DFT results

With HSE06 + SOC, we obtain for p-type carriers in monoclinic NbSeBr3 (P2/c, #13) a thermoelectric power at 600 K and a carrier density of 1e+18 cm⁻³ of 674 uV/K, a thermoelectric power at 600 K and a carrier density of 1e+19 cm⁻³ of 476 uV/K, a thermoelectric power at 600 K and a carrier density of 1e+20 cm⁻³ of 280 uV/K and a thermoelectric power at 600 K and a carrier density of 1e+21 cm⁻³ of 98 uV/K.
Calculations on p-type carriers in monoclinic Mg3HfTi2N6 (C2/m, #12) with HSE06 + SOC yield a thermoelectric power at 600 K and a carrier density of 1e+18 cm⁻³ of 608 uV/K, a thermoelectric power at 600 K and a carrier density of 1e+19 cm⁻³ of 411 uV/K, a thermoelectric power at 600 K and a carrier density of 1e+20 cm⁻³ of 230 uV/K and a thermoelectric power at 600 K and a carrier density of 1e+21 cm⁻³ of 111 uV/K.